## PdHfTe₄ in P3̄m1
rSCAN results
volume of the unit cell (6 atoms): 177.8 Å³
volume per atom: 29.64 Å³

## Zr₅NbN₆ in C2/m
DFT (PBE) results
volume of the unit cell: 285.7 Å³
number of formula units Z: 2
volume per atom: 11.91 Å³

## Li4Ga4S4Te3Se in P1
PET-OMat-S (machine-learned potential) results
volume of the unit cell: 390.8 Å³
number of atoms in the cell: 16

## SrZnGa in P63/mmc
hybrid DFT (HSE06) results
remark: doubtful: it relaxed to a cell whose proportions differ from the given one's by over 8%
volume of the unit cell: 150.5 Å³
number of formula units Z: 2
volume per atom: 25.09 Å³

## AlGa3S4Cl4 in Cm
rVV10 results
volume of the unit cell (24 atoms): 570.5 Å³

## ZnHgSeTe in R3m
Stillinger-Weber (force field) results
volume of the unit cell (hexagonal axes, 12 atoms): 338.6 Å³

## ZrC₂N₄ in P2₁/c
r2SCAN+rVV10 results
volume of the unit cell: 267.4 Å³
number of atoms in the cell: 28

## Ge₂BiSb₃Te₈ in Cm
rev-vdW-DF2 results
volume of the unit cell (28 atoms): 882.3 Å³
volume per atom: 31.51 Å³

## Al₂ScGaN₄ in I4̄m2
DFT (PBEsol) results
volume of the unit cell: 150.5 Å³
number of formula units Z: 2

## Cs4HgP2 in R-3m
DFT (r2SCAN) results
volume of the unit cell (hexagonal axes): 950.4 Å³
number of atoms in the cell: 21
volume per atom: 45.26 Å³

## NiCaOS in Cmc2₁
DFT (PBEsol) results
volume of the unit cell (16 atoms): 244.5 Å³

## ZnLaSrSbO₆ in P1̄
DFT (r2SCAN) results
volume of the unit cell (Z = 2): 256.4 Å³
volume per atom: 12.82 Å³

## AgIr₂Mg₆ in P3̄m1
hybrid DFT (HSE06) results
volume of the unit cell: 153.3 Å³
number of formula units Z: 1
volume per atom: 17.03 Å³

## CaFeF6 in P21
r2SCAN+U results
volume of the unit cell: 205.6 Å³
number of formula units Z: 2

## Ti₂Ge₃O₁₀ in P4̄2₁m
DFT (r2SCAN) results
volume of the unit cell (30 atoms): 292.8 Å³
volume per atom: 9.760 Å³

## AgGaTe₂ (silver gallium telluride) in R3m
DFT (PBEsol) results
volume of the unit cell (hexagonal axes, Z = 3): 365.0 Å³